Simulation summary

compound; space group; measured; theory; result
Li3Mg2PuO6; #12; -; r2SCAN+U; "energy above the ground-state hull 51 meV atom⁻¹; ρ_calc 5.57 g/cc"
KCuFeBr5; #1; -; r2SCAN+U+rVV10; "energy above the ground-state hull 59 meV atom⁻¹; ρ_calc 4.01 g/cc"
La4Ge3S12; #161; density 4.29 g/cm³ (Ge3La4S12 type, directly measured density); r²SCAN; "energy above the ground-state hull 0.0 meV atom⁻¹; cohesive energy E_c 4.86 eV/atom; ρ_calc 4.26 g/cc"
Sr3CePu2N6; #12; -; r²SCAN; "energy above the ground-state hull 9 meV atom⁻¹; cohesive energy E_c 5.06 eV/atom; ρ_calc 8.06 g/cc; formation energy with SOC -1.372 eV/atom"
C8H12I2N4Se2; #2; -; r2SCAN+rVV10; "energy above the ground-state hull 210 meV atom⁻¹; cohesive energy E_c 4.27 eV/atom; ρ_calc 2.58 g/cc; formation energy with SOC -0.080 eV/atom"
Ra4PbO5; #79; -; r²SCAN; "energy above the ground-state hull 32 meV atom⁻¹; cohesive energy E_c 4.57 eV/atom; ρ_calc 8.84 g/cc; formation energy with SOC -2.259 eV/atom"
Li2PbNpCl8; P-1; -; r2SCAN+U; "energy above the ground-state hull 28 meV atom⁻¹; ρ_calc 3.59 g/cc"
SrZrGe2O7; #5; -; r²SCAN; "energy above the ground-state hull 12 meV atom⁻¹; cohesive energy E_c 5.86 eV/atom; ρ_calc 4.72 g/cc"
Ba2AsAt; R-3m; -; r2SCAN+rVV10; "energy above the ground-state hull 0.0 meV atom⁻¹; ρ_calc 5.47 g/cc; formation energy with SOC -1.602 eV/atom"
Na2TlSbBr6; #146; -; r2SCAN+rVV10; "energy above the ground-state hull 38 meV atom⁻¹; cohesive energy E_c 2.78 eV/atom; ρ_calc 4.36 g/cc; formation energy with SOC -1.126 eV/atom"
BaCd2Ti2O7; #44; -; r²SCAN; "energy above the ground-state hull 64 meV atom⁻¹; cohesive energy E_c 5.41 eV/atom; ρ_calc 5.53 g/cc"
Sr2InRuO6; Fm-3m; -; r²SCAN; "energy above the ground-state hull 34 meV atom⁻¹; cohesive energy E_c 5.12 eV/atom; ρ_calc 6.15 g/cc"